Computed values

PET-OMat-S+D3(BJ) (machine-learned potential) gives HfSSe (P21/m) a unit cell volume (Z = 2) of 138.6 Å³ and a volume per atom of 23.10 Å³. r2SCAN gives zinc titanium nitride (P-4m2, #115) a conventional cell volume (4 atoms) of 47.64 Å³ and a volume per atom of 11.91 Å³.